Computed values

Zn₂SeS(100) surface [P4̄m2]; r²SCAN+rVV10; surface semilocal electron affinity: 3.89 eV; surface semilocal ionisation energy: 6.06 eV